First-principles data

When RuCo$_{2}$MnNi$_{4}$ in P$\bar{4}$m2, tetragonal is calculated with DFT (PBEsol), the unit cell volume is 87.70 Å³ and the number of formula units Z is 1.

We ran DFT (r2SCAN) on Ni$_{9}$CdInSnN$_{3}$ in R3m, rhombohedral and found that its cell volume (hexagonal axes) is 522.9 Å³ and its number of atoms in the cell is 45.

When YSc$_{2}$AlN$_{4}$ in I4/mmm, tetragonal is calculated with DFT (PBEsol), the cell volume (16 atoms) is 183.1 Å³ and the volume per atom is 11.44 Å³.

We ran r2SCAN+rVV10 on Rb$_{6}$Tl$_{8}$O$_{6}$Te in R$\bar{3}$, rhombohedral and found that its cell volume (hexagonal axes, Z = 3) is 1924 Å³ and its volume per atom is 30.54 Å³.

When FeCo$_{3}$Pd$_{3}$ in R3m, rhombohedral is calculated with DFT (PBEsol), the cell volume V (hexagonal axes, Z = 3) is 263.9 Å³.

We ran DFT (r2SCAN) on Zr$_{2}$NiSi$_{2}$ in C2/m, monoclinic and found that its cell volume V (20 atoms) is 320.0 Å³.

When Ni$_{3}$BAs in Cmcm, orthorhombic is calculated with DFT (PBE), the unit cell volume (20 atoms) is 225.0 Å³ and the volume per atom is 11.25 Å³.

When Nb2Co3Al in Cmmm is calculated with PET-OMat-S (machine-learned potential), the cell volume (Z = 2) is 161.8 Å³.

We ran DFT (r2SCAN) on InAl$_{3}$P$_{3}$Bi in P3m1, trigonal and found that its unit cell volume is 195.1 Å³ and its number of atoms in the cell is 8.

We ran DFT (PBEsol) on CdSb$_{2}$SeSCl$_{2}$ in Cm, monoclinic and found that its unit-cell volume is 359.2 Å³ and its number of formula units Z is 2.

We ran WC on Ca$_{2}$PdH$_{4}$ in I4/mmm, tetragonal and found that its volume of the conventional unit cell (14 atoms) is 167.5 Å³ and its volume per atom is 11.97 Å³.

When W$_{3}$Au in Fm$\bar{3}$m, cubic is calculated with EAM (force field), the unit cell volume (Z = 4) is 271.6 Å³.

We ran PET-OMAD-S (machine-learned potential) on CsRbCd$_{2}$SbAs in P1, triclinic and found that its cell volume is 768.9 Å³ and its number of formula units Z is 4.

When Hf$_{2}$TiZrO$_{8}$ in P$\bar{4}$2m, tetragonal is calculated with SevenNet-l3i5 (machine-learned potential), the cell volume is 132.2 Å³ and the number of formula units Z is 1.

We ran DFT (r2SCAN) on SrMnZnAs$_{2}$ in P3m1, trigonal and found that its unit-cell volume is 114.0 Å³ and its number of formula units Z is 1.

When γ-TiCu in P4/nmm is calculated with DFT (PBE), the volume of the unit cell (Z = 2) is 57.94 Å³.

When SrTiSb$_{2}$ in R$\bar{3}$m, rhombohedral is calculated with r2SCAN+rVV10, the unit cell volume (hexagonal axes) is 335.9 Å³ and the number of atoms in the cell is 12.

When CsSrCl3 in Cm is calculated with PET-OMAD-S+D3(BJ) (machine-learned potential) (remark: doubtful), the unit-cell volume is 340.0 Å³ and the number of formula units Z is 2.

We ran hybrid DFT (HSE06) on calcite CaCO$_{3}$ and found that its volume of the unit cell (hexagonal axes) is 372.0 Å³, its number of atoms in the cell is 30 and its volume per atom is 12.40 Å³.

We ran HISS on V6IrCo in Pm-3 and found that its unit-cell volume is 100.7 Å³ and its number of formula units Z is 1.

When Sc$_{2}$In in I4/mmm, tetragonal is calculated with MACE-MPA-0 (machine-learned potential), the volume of the unit cell is 142.7 Å³, the number of formula units Z is 2 and the volume per atom is 23.79 Å³.

We ran PET-MAD-S 1.6+D3(BJ) (machine-learned potential) on LiCl in P6$_{3}$mc, hexagonal and found that its unit cell volume (4 atoms) is 79.82 Å³.

We ran DFT (PBEsol) on PbSnSSe in Cm, monoclinic and found that its cell volume V (Z = 4) is 409.5 Å³.

We ran r2SCAN+rVV10 on Cu2TaS4 in I-42m and found that its conventional cell volume is 298.8 Å³ and its number of formula units Z is 2.

When half-Heusler HfIrSb in F$\bar{4}$3m, cubic is calculated with MACE-MPA-0 (machine-learned potential), the unit cell volume (12 atoms) is 253.0 Å³ and the volume per atom is 21.08 Å³.

We ran PET-MAD-S 1.6 (machine-learned potential) on Ca$_{3}$Ag$_{2}$Zn in Cmmm, orthorhombic and found that its volume of the unit cell (12 atoms) is 296.9 Å³ and its volume per atom is 24.75 Å³.

We ran PET-OMat-S (machine-learned potential) on TaPtSi in F$\bar{4}$3m, cubic and found that its cell volume V is 214.9 Å³ and its number of atoms in the cell is 12.

We ran BEEF-vdW on Sc$_{3}$RhIn$_{3}$Si$_{2}$ in P$\bar{6}$2m, hexagonal and found that its cell volume V (9 atoms) is 177.9 Å³ and its volume per atom is 19.76 Å³.

When TaV$_{2}$O$_{6}$ in P1, triclinic is calculated with r2SCAN+U, the unit cell volume is 102.8 Å³ and the number of formula units Z is 1.

When CuAlSiTe4 in I-4 is calculated with hybrid DFT (HSE06), the cell volume is 416.1 Å³ and the number of atoms in the cell is 14.

We ran DFT (PBE) on YBO$_{3}$ in R$\bar{3}$c, rhombohedral and found that its conventional cell volume (hexagonal axes, Z = 6) is 255.0 Å³ and its volume per atom is 8.499 Å³.

When YAgTeSe in P2$_{1}$, monoclinic is calculated with r2SCAN+rVV10, the cell volume V (8 atoms) is 213.5 Å³ and the volume per atom is 26.69 Å³.